crystal & symmetry & method & d$_{NN}$(Zn–Ga) [Å] & d$_{NN}$(Ga–Al) [Å] \\
\hline
orthorhombic Zn$_2$Ga$_8$Al$_3$ & Cmmm, orthorhombic & r²SCAN & 2.54 & 2.68 \\